DFT results

1. monoclinic Ti₄Co₂AgIn₄ (P2/m, monoclinic), under biaxial strain of -2.4% in the (001) plane: PBEsol+DMFT electronic heat capacity coefficient γ 21.98 mJ/(mol K²)